{"formula": "NiPd6Au2", "sg": "C2/m", "xc": "DFT (r2SCAN)", "field gradient's asymmetry (Ni)": 0.25}
{"formula": "CaCuBi", "sg": "P63/mmc", "xc": "r²SCAN+rVV10", "field gradient's asymmetry (Bi)": 0.00, "quadrupole coupling size (Bi) [MHz]": 147, "highest NQR line (Bi) [MHz]": 24.5}
{"formula": "La2YIr9", "sg": "R-3m", "xc": "DFT (r2SCAN)", "field gradient's asymmetry (La)": 0.00, "field gradient Vzz (Y) [×10²¹ V/m²]": 9.98, "field gradient's asymmetry (Y)": 0.00}
{"formula": "W2CoPt", "sg": "I4/mmm", "xc": "DFT (r2SCAN)", "field gradient's asymmetry (W)": 0.00}
{"formula": "HfPt12Sn3", "sg": "P4/mmm", "xc": "DFT (r2SCAN)", "field gradient's asymmetry (Hf)": 0.00}
{"formula": "MoNiPt2", "sg": "I4/mmm", "xc": "DFT (r2SCAN)", "field gradient's asymmetry (Mo)": 0.00, "field gradient Vzz (Ni) [×10²¹ V/m²]": -2.16, "field gradient's asymmetry (Ni)": 0.00}
{"formula": "V4AuC2As", "sg": "P-6m2", "xc": "DFT (r2SCAN)", "field gradient's asymmetry (C)": 0.00, "field gradient Vzz (As) [×10²¹ V/m²]": -10.6, "field gradient's asymmetry (As)": 0.00, "quadrupole coupling size (As) [MHz]": 80.0, "highest NQR line (As) [MHz]": 40.0}
{"formula": "ordered Sr0.75Ca0.25", "sg": "Pmmm", "xc": "DFT (r2SCAN)", "field gradient's asymmetry (Ca)": 0.55}
{"formula": "Ti4AuC2Bi", "sg": "P-6m2", "xc": "DFT (r2SCAN)", "field gradient's asymmetry (C)": 0.00, "field gradient Vzz (Bi) [×10²¹ V/m²]": -61.6, "field gradient's asymmetry (Bi)": 0.00, "quadrupole coupling size (Bi) [MHz]": 628, "highest NQR line (Bi) [MHz]": 105}
{"formula": "SrMgZn2Al2", "sg": "P-3m1", "xc": "DFT (r2SCAN)", "field gradient's asymmetry (Zn)": 0.00, "quadrupole coupling size (Zn) [MHz]": 13.7, "highest NQR line (Zn) [MHz]": 4.12, "field gradient Vzz (Al) [×10²¹ V/m²]": 2.41, "field gradient's asymmetry (Al)": 0.00, "quadrupole coupling size (Al) [MHz]": 8.56}
{"formula": "Cs2MgFe(CN)6", "sg": "Fm-3m", "xc": "DFT (r2SCAN)", "field gradient's asymmetry (N)": 0.00, "quadrupole coupling size (N) [MHz]": 3.03, "highest NQR line (N) [MHz]": 2.27}
{"formula": "Na5AmO6", "sg": "C2/m", "xc": "DFT (r2SCAN)", "field gradient's asymmetry (Am)": 0.29}
{"formula": "CaSc2Ga6", "sg": "P6/mmm", "xc": "DFT (r2SCAN)", "field gradient's asymmetry (Ga)": 0.41, "quadrupole coupling size (Ga) [MHz]": 19.5, "highest NQR line (Ga) [MHz]": 10.0}